crystal; space group; theory; total magnetic moment per atom [μB per atom]
α-WO₃; P4/ncc, tetragonal; DFT-r2SCAN; 0.00
IrCePN; P4/nmm, tetragonal; DFT-r2SCAN; 0.00
NbKB₂O₆; Cm, monoclinic; optB86b-vdW; 0.00
NbScRa₂O₆; P4mm, tetragonal; DFT-r2SCAN; 0.00